Simulation summary

| Formula | Space group | Functional | Remark | Piezo constant e14 [C m⁻²] |
|---|---|---|---|---|
| cubic PtSnSe | P213 | r²SCAN | signs depend on the cell's orientation | -0.05 |